Computed values

Crystal, Symmetry, Case, Functional, Remark, out-of-plane strain normal to (001) [%]
Mn5Ga2Ge, I-4m2, +1% biaxial strain in the (001) plane, PBEsol, not the ground state, -1.775
intermetallic La3Mg4Lu, "P4/mmm, No. 123", +0.75% (001) biaxial strain, r2SCAN, -, -0.946
magnesium zirconium nitride MgZrN2, "I4_1/amd, No. 141", -3% (001) biaxial strain, r2SCAN, -, 3.190
chalcopyrite magnesium germanium diphosphide, -, +1% (001) biaxial strain, HSE06, -, -1.358
tungsten digermanide (WGe2), "I4/mmm, No. 139", -2% (001) biaxial strain, r2SCAN, -, 1.036